{"formula": "Gd2SiCl2", "sg": "P-3m1, trigonal", "xc": "r2SCAN+rVV10", "electron density of states mass [m_e]": 1.0, "effective density of conduction states at 300 K [per cm³]": 2.6e+19, "distance to the next conduction band of its spin [eV]": 0.00, "hole mass [m_e]": 1.3, "hole density of states mass [m_e]": 2.3, "effective density of valence states at 300 K [per cm³]": 8.9e+19}
{"formula": "K3YBi2S6", "sg": "C2/m, monoclinic", "xc": "r2SCAN+rVV10", "electron density of states mass [m_e]": 1.1, "effective density of conduction states at 300 K [per cm³]": 3e+19, "distance to the next conduction band [eV]": 0.96, "hole mass [m_e]": 1.1, "hole density of states mass [m_e]": 7.3, "effective density of valence states at 300 K [per cm³]": 5e+20}
{"formula": "Ta6O13(TeO3)2", "sg": "P6_3/m, hexagonal", "xc": "r2SCAN+rVV10", "electron density of states mass [m_e]": 6.5, "effective density of conduction states at 300 K [per cm³]": 4.2e+20, "distance to the next conduction band [eV]": 0.00, "hole mass [m_e]": 2.3, "hole density of states mass [m_e]": 3.3, "effective density of valence states at 300 K [per cm³]": 1.5e+20}
{"formula": "Cs6AtBr5", "sg": "C2/m, monoclinic", "xc": "r2SCAN+rVV10", "electron density of states mass [m_e]": 0.36, "effective density of conduction states at 300 K [per cm³]": 5.5e+18, "distance to the next conduction band [eV]": 1.21, "hole mass [m_e]": 9.9, "hole density of states mass [m_e]": 14, "effective density of valence states at 300 K [per cm³]": 1.3e+21}
{"formula": "NiGa2S4", "sg": "P-3m1, trigonal", "xc": "r2SCAN+rVV10", "electron density of states mass [m_e]": 1.5, "effective density of conduction states at 300 K [per cm³]": 4.7e+19, "distance to the next conduction band of its spin [eV]": 0.00, "hole mass [m_e]": 1.1, "hole density of states mass [m_e]": 3.0, "effective density of valence states at 300 K [per cm³]": 1.3e+20}
{"formula": "LiPuI3", "sg": "P2_1/m, monoclinic", "xc": "r2SCAN+rVV10", "electron density of states mass [m_e]": 11, "effective density of conduction states at 300 K [per cm³]": 8.9e+20, "distance to the next conduction band of its spin [eV]": 0.00, "distance to the conduction bottom of the other spin [eV]": 0.90, "hole mass [m_e]": 2.3, "hole density of states mass [m_e]": 2.2}
{"formula": "TlAlO2", "sg": "Fd-3m", "xc": "DFT (r2SCAN)", "electron density of states mass [m_e]": 4.2, "effective density of conduction states at 300 K [per cm³]": 2.2e+20, "distance to the next conduction band [eV]": 0.92, "hole mass [m_e]": 2.2, "hole density of states mass [m_e]": 11, "effective density of valence states at 300 K [per cm³]": 9.4e+20}
{"formula": "BaCoSbO5", "sg": "C2/c, monoclinic", "xc": "r2SCAN+U", "electron density of states mass [m_e]": 7.2, "effective density of conduction states at 300 K [per cm³]": 4.9e+20, "distance to the next conduction band of its spin [eV]": 0.00, "hole mass [m_e]": 3.3, "hole density of states mass [m_e]": 4.4, "effective density of valence states at 300 K [per cm³]": 2.3e+20}